Calculated properties

We ran r²SCAN with HSE06 band edges on Zn substituting for Ga (Zn_{Ga}) in monoclinic Ga2O3 (4i site at (0.09, 0, 0.29), under the growth conditions most favorable for the defect) (remark: further charges may be stable) and found that its formation energy E_f of the defect with charge +1 for a Fermi level at the top of the valence band is 2.62 eV, its formation energy E_f of the defect with charge 0 for a Fermi level at the top of the valence band is 2.07 eV and its formation energy E_f of the defect with charge -1 for a Fermi level at the top of the valence band is 3.54 eV.

We ran r²SCANh on RbSbSe2 (C2/c) and found that its formation enthalpy is -0.83 eV atom⁻¹.

We ran r2SCAN on Pt4Sc7Y3 (C2/m) and found that its D(EF) with spin-orbit interaction is 1.10 per eV per atom and its atomisation energy per atom including spin-orbit effects is 5.18 eV atom⁻¹.

We ran SevenNet-l3i5 (machine-learned potential) on PdS6V2 (C2/m) (remark: doubtful: it includes the strain energy of another functional's geometry) and found that its formation enthalpy is -0.57 eV atom⁻¹.

When the XPS B 1s signal of BMg3N3 (P4/mmm) is calculated with HSE06, the core-level binding energy referenced to the VBM is 189.74 eV.

We ran HSE06 on Mg2OSe (Pmmn) and found that its ion-clamped dielectric constant is 4.71, its refr. index is 2.17, its optical birefringence is 0.124, its normal-incidence reflectance below the band gap is 0.136 and its optical polarizability is 7.96 Å³ per formula unit.

When ScSnZn (P6_3/mmc) is calculated with r2SCAN, the electric field gradient Vzz at Sc is -2.53 ×10²¹ V/m², the ηQ(Sc) is 0.00, the magnitude of the Sc quadrupole coupling constant is 13.5 MHz, the position of the highest-frequency peak in the scandium NQR spectrum is 2.89 MHz, the electric field gradient Vzz at Zn is 2.85 ×10²¹ V/m² and the ηQ(Zn) is 0.00.

We ran DD-r²SCANH with spin-orbit coupling on chalcopyrite CuAlSe2 (I-42d) and found that its calculated band-gap energy is 2.55 eV. When CuAlSe2 (I-42d) is measured, the band gap is 2.67 eV (direct).